HSE predicts that C$_{15}$H$_{15}$N$_3$O$_5$Zn (space group P$\bar{1}$, No. 2) has a calculated energy band gap of 4.00 eV.
r²SCAN gives Ba1 In2 Y2 (space group P4/mbm, No. 127) a calculated energy band gap of 0.00 eV.
r²SCAN gives N4 Rb1 Ti3 (space group P2$_1$/m, No. 11) a calculated energy band gap of 0.00 eV.
BLYP predicts that Ag1 Ba1 Sn1 (space group C2, No. 5) has a calculated energy band gap of 0.00 eV.
GW (G0W0 from r2SCAN) predicts that ordered GaSb$_{0.5}$P$_{0.5}$ (space group I$\bar{4}$2d, No. 122) has a calculated energy band gap of 1.64 eV.
r²SCAN predicts that Cu2 Ge1 La1 Si1 Y1 (space group P3m1, No. 156) has a calculated energy band gap of 0.00 eV.
TASK predicts that Hf1 La2 N2 O4 Ti1 (space group P2$_1$, No. 4) has a calculated energy band gap of 2.73 eV.
HSE predicts that Cm$_2$TeS$_2$ (space group P$\bar{3}$m1, No. 164) has a calculated energy band gap of 2.41 eV.
HSE predicts that Hg3ZnTe4 (space group Amm2) (at 1 GPa) has a calculated energy band gap of 0.43 eV.
HSE gives stannite Cu$_2$CdGeSe$_4$ a calculated energy band gap of 0.85 eV. As measured, it has a band gap of 1.2 eV (α, stannite type).
GGA-PBEsol gives CdHgZn2Te4 (space group Cm) (-1% biaxial strain in the (001) plane) a calculated energy band gap of 0.36 eV.
HSE gives Ca4 O19 P6 (space group P$\bar{1}$, No. 2) a calculated energy band gap of 7.44 eV.
DFT-LDA predicts that Al1 As5 Ga2 In2 (space group I$\bar{4}$m2, No. 119) (remark: doubtful: the gap is so narrow that the bands may be crossed or inverted) has a calculated energy band gap of 0.08 eV.
GGA-PBEsol predicts that B2 Mg1 Rh2 (space group I4/mmm, No. 139) has a calculated energy band gap of 0.00 eV.
GW (G0W0 from PBE) gives ordered Sn$_{0.25}$Ge$_{0.75}$O$_2$ (space group C2/m, No. 12) (uniaxial [100] strain of -2%) a calculated energy band gap of 3.27 eV.
GW (G0W0 from HSE06) predicts that ordered Mg$_{0.2}$Hg$_{0.8}$Te (space group I$\bar{4}$m2, No. 119) has a calculated energy band gap of 0.66 eV.
evGW0@r2SCAN predicts that C1 Si1 (space group Imm2, No. 44) has a calculated energy band gap of 1.23 eV. Measurements on C1 Si1 (3C) find a band gap of 2.3 eV (indirect; same value listed for 0 K and room temperature).
HSE gives Br6 Sr1 U1 (space group C2/c, No. 15) a calculated energy band gap of 3.08 eV.
GW (G0W0 from r2SCAN) predicts that As2 Ge1 Te4 (space group R$\bar{3}$m, No. 166) (uniaxial [11$\bar{2}$0] strain of -1%) (remark: doubtful) has a calculated energy band gap of 0.21 eV.
HSE predicts that C$_{18}$H$_{12}$O$_6$Si (space group P$\bar{1}$, No. 2) has a calculated energy band gap of 3.99 eV.
GLLB-SC gives wurtzite ZnS (space group P6$_3$mc, No. 186) (uniaxial [11$\bar{2}$0] strain of +2.4%) a calculated energy band gap of 3.61 eV. In the lab, unstrained ZnS (2H, P63mc) shows a band gap of 3.91 eV (2 K, gap at Gamma).
HSE gives C8H7CuO2S (space group Pc) a calculated energy band gap of 2.22 eV.
r2SCAN50 gives CdHgMg3Se5 (space group Cm) a calculated energy band gap of 3.78 eV.
GW (G0W0 from r2SCAN) predicts that ZnSiN2 (space group R3m) (at 3 GPa) has a calculated energy band gap of 2.31 eV.
HSE06+D3(BJ) predicts that Nb1 S1 Se1 (space group P3m1, No. 156) (in the MoSSe lattice) has a calculated energy band gap of 0.00 eV.
r²SCAN predicts that Na1 Nb1 O6 Ra1 Ti1 (space group F$\bar{4}$3m, No. 216) has a calculated energy band gap of 2.05 eV.
HSE predicts that Al1 Ir1 Ni1 Ti1 (space group F$\bar{4}$3m, No. 216) has a calculated energy band gap of 1.22 eV.
HSE gives Ga1 Ir1 O4 (space group P2$_1$/c, No. 14) a calculated energy band gap of 1.07 eV.
HSE predicts that Ca1 Cu1 F1 Te1 (space group P4/nmm, No. 129) (+1.5% (001) biaxial strain, out-of-plane dimension fixed) has a calculated energy band gap of 2.50 eV.
r2SCANh predicts that Ga2 Se2 Te1 (space group I4$_1$md, No. 109) has a calculated energy band gap of 2.69 eV.
r2SCAN+SOC gives HfNb2N (space group P4/nmm) (+3% biaxial strain in the (001) plane) a calculated energy band gap of 0.00 eV.
r²SCAN predicts that ordered ScSe$_{0.5}$S$_{0.5}$ (space group P6$_3$/mmc, No. 194) has a calculated energy band gap of 0.00 eV.